DFT results

crystal  space group  system  method  remark  result  expt.
Bi2Y6SbSe3  C2/m, monoclinic  -  r²SCAN+rVV10  -  zz component of the Bi electric-field-gradient tensor in its principal axis system 4.10 ×10²¹ V/m²; asymmetry parameter η of the Bi EFG tensor 0.07; abs(CQ) for Bi 41.8 MHz; highest nuclear quadrupole resonance frequency of bismuth 6.96 MHz; zz component of the Sb electric-field-gradient tensor in its principal axis system 2.55 ×10²¹ V/m²; asymmetry parameter η of the Sb EFG tensor 0.05  -
HgCdSSe  Pmn21, orthorhombic  -  hybrid DFT (HSE06)  -  volume 27 Å³ per atom  -
AuPdF6  P21/c, monoclinic  -  DFT (r2SCAN)  -  average gold spin moment with its induced spin polarisation included 1 Bohr magnetons  -
NaTl2InI6  R3  -  r²SCAN+rVV10  -  formation energy relative to the convex hull 52 meV per atom; cohesive energy Ec 2.51 eV atom⁻¹; density 5.46 g/cm3; spin-orbit-corrected formation energy per atom -0.745 eV atom⁻¹  -
Ag0.5K0.5TaO3/PbSnO3 grown on Ag0.5K0.5TaO3(001)  -  -  a dielectric-dependent hybrid with spin–orbit coupling  -  band offset VBM(first layer) − VBM(second layer) -0.335 eV; theoretical energy gap of the first layer 3.584 eV; theoretical energy gap of the second layer 3.224 eV  -
B2 SrS  -  -  r²SCAN shifted to the HSE06 gap  -  energy at which direct absorption first reaches 10 per micrometre 3.41 eV; linear absorption coefficient (direct transitions, 589 nm) 0.00 per μm; ideal solar cell efficiency η (thickness L = 0.5 μm, direct absorption) 3.1 %  -
Hf3Sc4O12  P-1, triclinic  -  DFT (r2SCAN)  -  volume 12 Å³ per atom  -
Sr2BaSb2  P-3m1, trigonal  -  r²SCAN+rVV10  -  specific heat at constant volume at 298 K 0.220 J g⁻¹ K⁻¹  -
AgBO2  I-42d, tetragonal  -  r²SCAN shifted to the HSE06 gap  -  energy at which direct absorption first reaches 1 per micrometre 3.47 eV; theoretical optical absorption onset relative to Eg 0.58 eV; energy at which direct absorption first reaches 10 per micrometre 5.37 eV; linear absorption coefficient (direct transitions, 589 nm) 0.00 per μm; ideal solar cell efficiency η (thickness L = 0.5 μm, direct absorption) 1.2 %  -
MgGaRhO4  Imma  at 600 K  DFT (r2SCAN)  -  median mean free path of heat carriers 74 nm; median group velocity of heat-carrying phonons 3.7 km/s; κ-weighted median phonon relaxation time 18 ps  -
PdBa2TeO6  I4/m, tetragonal  -  DFT (r2SCAN)  -  heat of formation -1.9 eV atom⁻¹  -
Ge–Te–Se glass (38 at.% Ge, 28 at.% Te and 34 at.% Se)  -  -  DFT (r2SCAN)  a learned potential made the glass  total dielectric constant (electronic + ionic) 17.346  -
LiH2At  Cmcm  -  r²SCAN+rVV10  -  distance between nearest hydrogen atoms 0.75 Å; minimum lithium–astatine bond distance d_min 2.88 Å  -
NiEuSrO2Br2  I4mm, tetragonal  -  hybrid DFT (HSE06)  -  theoretical direct band gap 1.58 eV  -
TlV3O12Se2  P63, hexagonal  -  r²SCAN+rVV10  -  theoretical direct band gap 2.88 eV; theoretical SOC-corrected band gap 2.79 eV  -
CuNi3  P63/mmc, hexagonal  -  DFT (r2SCAN)  -  bulk modulus 205 GPa  -
LaMnF5  C2/c  -  r²SCAN+U  -  maximum phonon wavenumber 562 cm^-1; highest Γ-point LO phonon wavenumber 562 cm^-1; centroid of the phonon DOS 216 cm^-1; θD (from mean phonon frequency) 415 K; maximum phonon gap 0 cm^-1; zero-point vibrational energy (ZPVE) 40.2 meV per atom  -
ZrSi2  Pnma, orthorhombic  -  DFT (r2SCAN)  -  energy of the highest-frequency phonon mode 50 meV  -
Ni3Cr3V  P21/m, monoclinic  -  DFT (r2SCAN)  -  volume 12 Å³ per atom  -
ScLiK2I2Br4  I4/m, tetragonal  (110)-plane biaxial strain: -0.75%  DFT (r2SCAN)  -  strain-induced change in total energy 0.391 meV per atom; average in-plane normal stress (+ tensile, − compressive) -0.265 GPa  -
chalcopyrite AlAgSe2  -  -  hybrid DFT (HSE06)  -  theoretical band-gap energy 2.3 eV  band gap 2.55 eV (chalcopyrite)
Ga2Sc5O2  Imma, orthorhombic  -  r²SCAN with the coupling to phonons  -  Sommerfeld coefficient γ (r2SCAN, SOC-corrected where applicable) 14.32 mJ/(mol K²)  -
Ca8PtIn2  C2/m  -  DFT (r2SCAN)  -  C46 5.9 GPa  -
BiNdBa2O6  C2/m, monoclinic  holes  r²SCAN with spin–orbit coupling  -  Seebeck coefficient α for a doping density of 1e+18/cm³ at 600 K 840 uV/K; Seebeck coefficient α for a doping density of 1e+19/cm³ at 600 K 642 uV/K; Seebeck coefficient α for a doping density of 1e+20/cm³ at 600 K 444 uV/K; Seebeck coefficient α for a doping density of 1e+21/cm³ at 600 K 249 uV/K  -
TiS2  P21/c  -  DFT (r2SCAN)  -  mean bond length at the Ti site for 7-fold coordination 2.494 Å  -
Zn3STe2  Cmc21  -  DFT (r2SCAN)  without LO-TO splitting  top zone-centre optical mode 296 cm^-1  -
wurtzite-derived ZnSiN2  -  Zn_Si center  r²SCAN with HSE06 band edges  further charges may be stable  N_unpaired (q = +3) 1; N_unpaired (q = +2) 0.00; N_unpaired (q = 0) 2; N_unpaired (q = -1) 1; N_unpaired (q = -2) 0.00  -
C2H8N10O4  P21/c  -  r²SCAN+rVV10  -  formation energy relative to the convex hull 495 meV per atom; cohesive energy Ec 3.98 eV atom⁻¹; density 1.99 g/cm3  -
LiMnAsO  Pmma  -  DFT-LDA  -  N(E) within ~0.4 eV of EF 0.200 states/eV per atom; maximum local spin moment 2.736 Bohr magnetons  -
In3AsSe3  Cm, monoclinic  at a temperature of 600 K  r²SCAN+rVV10  -  phonon frequency below which 50% of the heat is carried for a grain size of 100 nm 42 cm^-1; phonon frequency below which 90% of the heat is carried for a grain size of 100 nm 79 cm^-1  -
Ta3Nb  P42/mmc, tetragonal  -  vdW-DF3-opt2  -  N(E) within ~0.2 eV of EF 1.105 states/eV per atom  -
SrIrZn2  Cmcm  -  DFT (r2SCAN)  -  real permittivity ε′ at 633 nm -6.6; imaginary part of the dielectric constant at a wavelength of 633 nm 21  -